[Stillinger-Weber (force field)] HgCd2S2Se [Cm, monoclinic]: unit cell volume = 310.3 Å³, number of atoms in the cell = 12
[HSE06 hybrid DFT] In3LiSc3Si2 [P-62m, hexagonal]: unit-cell volume = 173.8 Å³, number of atoms in the cell = 9
[r2SCAN meta-GGA] FeMn2TiHfSi [Cmc21, orthorhombic]: unit cell volume = 338.9 Å³, number of atoms in the cell = 24
[r2SCAN meta-GGA] lithium iron arsenide [I-4m2, tetragonal]: cell volume V (Z = 2) = 99.12 Å³, volume per atom = 16.52 Å³
[GGA-PBE] B2 zirconium cobalt [Pm-3m, cubic]: unit cell volume (2 atoms) = 32.62 Å³
[r2SCAN meta-GGA] copper antimony ditelluride [R3m, rhombohedral]: volume of the unit cell (hexagonal axes, Z = 3) = 379.8 Å³
[r²SCAN+rVV10] Y3Ge2S3 [I4/mmm, tetragonal]: conventional cell volume (Z = 2) = 344.3 Å³
[r2SCAN meta-GGA] caesium triiodide [Pnma, orthorhombic]: conventional cell volume (Z = 4) = 799.9 Å³
[MACE-MPA-0 (machine-learned potential)] Ba2ScNbO6 [P4/mmm]: unit-cell volume = 145.7 Å³, number of formula units Z = 1
[MACE-MPA-0 (machine-learned potential)] Sn4Au2Cu [C2/m, monoclinic]: unit cell volume = 327.6 Å³, number of formula units Z = 2, volume per atom = 23.40 Å³
[AM05] La5Au [P4/mmm]: conventional cell volume (6 atoms) = 188.7 Å³
[r²SCAN+rVV10] GaCuCs4Po4 [I222, orthorhombic]: unit-cell volume (Z = 2) = 888.2 Å³
[PET-OMat-S (machine-learned potential)] AlWNb [Imma, orthorhombic]: conventional cell volume (12 atoms) = 201.1 Å³
[r2SCAN meta-GGA] VCu3S2Se2 [Cmm2, orthorhombic]: unit cell volume = 328.9 Å³, number of formula units Z = 2, volume per atom = 20.55 Å³
[LAK] SnInAuPd3 [P3m1, trigonal]: unit cell volume (Z = 1) = 110.9 Å³
[HSE06 hybrid DFT] Al3NiRhPt [P4mm, tetragonal]: volume of the conventional unit cell (6 atoms) = 78.59 Å³
[GGA-PBEsol] Zn9Co2Ca [P6/mmm, hexagonal]: unit-cell volume (12 atoms) = 175.1 Å³
[rev-vdW-DF2] PbSnCSe [R3m]: volume of the unit cell (hexagonal axes, 12 atoms) = 310.7 Å³
[GGA-PBE] anti-Ruddlesden-Popper Sr4Sb2O [I4/mmm, tetragonal]: cell volume = 434.1 Å³, number of atoms in the cell = 14
[r²SCAN+rVV10] Mg2SiGeSb4 [I-4, tetragonal]: volume of the conventional unit cell = 487.4 Å³, number of formula units Z = 2, volume per atom = 30.46 Å³
[r2SCAN meta-GGA] PdLi25Te13 [Pmmm, orthorhombic]: cell volume = 892.3 Å³, number of atoms in the cell = 39
[vdW-DF2] cubic titanium disulphide [Fd-3m, cubic]: volume of the conventional unit cell (48 atoms) = 1014 Å³, volume per atom = 21.12 Å³
[r2SCAN meta-GGA] Ti2PtO6 [Pnnm, orthorhombic]: unit cell volume = 190.6 Å³, number of formula units Z = 2
[GGA-PBEsol] GaAlTa3Sc3N2 [Amm2, orthorhombic]: unit cell volume (Z = 2) = 304.6 Å³